Computed values

1. tetragonal Fe1 Pt2 Ta1 in I4/mmm: MACE-MPA-0 (machine-learned potential) unit cell volume 120.0 Å³, number of atoms in the cell 8
2. cubic Au1 In1 Mg1 in F-43m: PBEsol unit cell volume 265.2 Å³, number of formula units Z 4
3. trigonal C1 Ge1 Pb2 in P3m1: PBE unit cell volume 103.8 Å³, number of atoms in the cell 4
4. HfRuC in P-62m: MS0 unit cell volume 110.1 Å³, number of atoms in the cell 9